First-principles data

| crystal | space group | theory | frequency of the highest polar LO mode [cm^-1] |
|---|---|---|---|
| barium strontium fluoride (Ba3SrF8) | I4/mmm | r²SCAN | 351 |
| copper gallium chloride (CuGaCl4) | P-42c | r²SCAN | 382 |
| lanthanum silver tin sulfide (La3AgSnS7) | P63 | r²SCAN | 400 |
| Cu2In2SiS6 | Cc | r²SCAN | 587 |
| β-selenious anhydride | - | r²SCAN and r²SCAN+rVV10 | 956 |
| Ga2SeS2 | Cc | r²SCAN | 422 |
| In3AsO7 | C2221 | r²SCAN | 860 |
| lanthanum platinum oxide (La2Pt2O7) | Fd-3m | r²SCAN | 614 |
| magnesium zinc vanadium oxide (Mg6ZnVO8) | P4/mmm | r²SCAN+U and HSE06 | 708 |
| tricalcium borate | Pnnm | r²SCAN | 1369 |
| zinc iron tungsten oxide (Zn2FeWO6) | P1 | r²SCAN+U and HSE06 | 837 |
| lithium bismuth fluoride (LiBiF4) | I41/a | r²SCAN | 551 |
| γ-manganese(IV) oxide | C2/m | r²SCAN+U and HSE06 | 824 |
| SrZnNi(PO4)2 | P-1 | r²SCAN+U and HSE06 | 1182 |
| lanthanum cobalt iron oxide (La2CoFeO6) | R-3 | r²SCAN+U and HSE06 | 689 |
| sodium titanium chloride (Na2TiCl4) | Pbam | r²SCAN+U and HSE06 | 306 |
| lead zinc fluoride (PbZnF6) | R-3 | r²SCAN | 561 |
| barium chlorate | Fdd2 | r²SCAN | 1079 |
| strontium calcium aluminum arsenide (Sr2CaAl2As4) | C2/m | r²SCAN and r²SCAN+rVV10 | 395 |
| magnesium cobalt vanadium oxide (Mg2CoV2O8) | Cmce | r²SCAN+U and HSE06 | 958 |
| magnesium beryllium telluride (MgBeTe2) | Pmn21 | r²SCAN and r²SCAN+rVV10 | 475 |
| Au3SbS3 | R3c | r²SCAN | 356 |
| platinum tin sulfide (PtSnS4) | C2/m | r²SCAN and r²SCAN+rVV10 | 343 |
| cesium potassium manganese fluoride (Cs2KMn3F12) | C2/c | r²SCAN+U and HSE06 | 694 |